Calculated properties

crystal  space group  functional  net spin moment [Bohr magnetons per atom]
orthorhombic ZnBa2GeSb  Pbcm  r2SCAN+rVV10  0.00
SrPdSi  P213  r²SCAN  0.00